Simulation summary

PBEsol predicts that trigonal Zr$_2$TaFe$_6$ (P-3m1) has a magnetic moment of 8.49 μB/formula unit.
r2SCAN+U+rVV10 predicts that trigonal RbNiRhCl$_6$ (P312) has a magnetic moment of 2.00 μB/formula unit.
r2SCAN gives BaSrRu2O6 (I4/mmm) a magnetic moment of 4.25 μB/formula unit.
r2SCAN predicts that monoclinic Cu$_2$Ga$_2$TeS$_3$ (C2) has a magnetic moment of 0.00 μB/formula unit.
r2SCAN+rVV10 gives trigonal Sc$_3$Pt$_2$ (P-3m1) a magnetic moment of 0.00 μB/formula unit.
r2SCAN predicts that GaSi (P-1) has a magnetic moment of 0.00 μB/formula unit.
r2SCAN0 gives rutile CrO$_2$ (P4$_2$/mnm) a magnetic moment of 2.00 μB/formula unit.
r2SCAN predicts that Ag2F5 (C2/m) has a magnetic moment of 0.00 μB/formula unit.
r2SCAN+rVV10 predicts that orthorhombic KLaNb$_2$O$_7$ (Amm2) has a magnetic moment of 0.00 μB/formula unit.
r2SCAN gives B20 RhSi a magnetic moment of 0.00 μB/formula unit.
PBEsol gives zavaritskite (BiOF) (P4/nmm) a magnetic moment of 0.00 μB/formula unit.
revPBE gives hexagonal Ir$_3$Co$_3$Al$_2$ (P-6m2) (remark: another spin order may be lower) a magnetic moment of 3.86 μB/formula unit.
r2SCAN gives hexagonal W$_2$CS$_2$ (P6$_3$/mmc) a magnetic moment of 0.00 μB/formula unit.
r2SCAN gives orthorhombic AgCrSnS$_4$ (Imma) a magnetic moment of 0.00 μB/formula unit.
LDA (VWN) predicts that Sc2Ru3Co (R-3m) has a magnetic moment of 0.44 μB/formula unit.
r2SCAN predicts that orthorhombic Nb$_2$NiB$_2$ (Cmmm) has a magnetic moment of 0.00 μB/formula unit.